| Formula | Symmetry | System | Functional | Result |
|---|---|---|---|---|
| hexagonal barium diselenide | No. 194 | - | HSE06 | min[E_CB2(k) − E_CB1(k)] for k near the CBM (HSE06, up to 5 eV) 0.48 eV; limited electron m*_DOS (HSE06) 1.82 mₑ |
| tetragonal HgGa4As4S | No. 82 | carriers: electrons | HSE06 | min[E_CB2(k) − E_CB1(k)] for k near the CBM (HSE06, up to 5 eV) 2.94 eV |
| β-strontium orthosilicate | - | - | HSE06 | min[E_CB2(k) − E_CB1(k)] for k near the CBM (HSE06, up to 5 eV) 1.03 eV |